Simulation summary

When LiMnP₂S₆ (space group C2/c) is calculated with r2SCAN+rVV10, the electron effective mass me* at 7° to [10−1] is 4.2 m0, the electron effective mass along b is 8.3 m0 and the electron eff. mass (23° off the (100) normal) is 37 m0.
We ran r2SCAN+rVV10 on KAu₃Te₂ (space group P-3m1) and found that its effective mass of electrons in the (001) plane is 0.49 m0 and its electron effective mass along c is 0.89 m0.
We ran r2SCAN+rVV10 on Rb₂USnSe₄ (space group P2/m) and found that its electron effective mass along b is 3.1 m0 and its electron effective mass along c is 16 m0.
When Lu₂GeO₅ (space group P2₁/c) is calculated with r2SCAN meta-GGA, the electron effective mass me* at 10° to [101] is 0.42 m0, the electron effective mass along b is 0.44 m0 and the electron effective mass me* at 8° to [10−1] is 0.45 m0.
When Nb2MoO6 (space group C2/m) is calculated with r2SCAN+U, the electron effective mass along b is 1.4 m0, the electron effective mass me* at 28° to [101] is 3.3 m0 and the electron mass 28° off the c-axis is 6.1 m0.
We ran r2SCAN+rVV10 on P2Se (space group Cm) and found that its electron effective mass along b is 0.39 m0, its electron effective mass me* at 7° from the (001) normal is 0.56 m0 and its effective mass mn* for electrons 7° away from the a axis is 1.3 m0.
We ran r2SCAN+U on Cs2CoTeO6 (space group C2/m) and found that its electron effective mass along c is 2.9 m0.
When RaMnO2Br (space group Cmcm) is calculated with r2SCAN+U, the electron effective mass along c is 0.93 m0 and the electron effective mass along a is 5.4 m0.
We ran r2SCAN meta-GGA on Na2CmF6 (space group P-3) and found that its effective mass of electrons in the (001) plane is 7.2 m0 and its electron effective mass along c is 11 m0.
We ran r2SCAN+rVV10 on Ac₃SbN₂ (space group Cmcm) and found that its electron effective mass along c is 0.41 m0, its electron effective mass along b is 0.44 m0 and its electron effective mass along a is 0.74 m0.
When C₄H₄ClNOS (space group P2₁/c) is calculated with r2SCAN+rVV10, the electron effective mass me* at 19° to [10−1] is 1.8 m0, the electron effective mass me* at 2° to [101] is 8.5 m0 and the electron effective mass along b is 18 m0.
We ran r2SCAN+rVV10 on Mn(C₄H₄N₂)₂(SeCN)₂ (space group C2/m) and found that its electron effective mass along b is 1.6 m0, its electron eff. mass (13° off the (100) normal) is 12 m0 and its electron mass 13° off the c-axis is 28 m0.
We ran r2SCAN+U on BaNiAtO₆ (space group C2) and found that its electron effective mass me* at 23° to [101] is 1.8 m0, its electron effective mass along b is 4.3 m0 and its electron effective mass me* at 18° to [10−1] is 8.1 m0.
When MgTi2O4 (space group P1) is calculated with r2SCAN+U, the conduction-band effective mass at 7° to the b direction is 2.8 m0, the electron effective mass me* at 12° to [1−11] is 4.5 m0 and the electron effective mass me* at 20° from the (001) normal is 5.4 m0.
When LiCe(CN₂)₂ (space group P2₁/m) is calculated with r2SCAN meta-GGA, the electron effective mass along b is 38 m0 and the electron effective mass me* at 7° from the (001) normal is 41 m0.
We ran r2SCAN meta-GGA on BaScF₅ (space group Immm) and found that its electron effective mass along a is 1.6 m0 and its electron effective mass along b is 12 m0.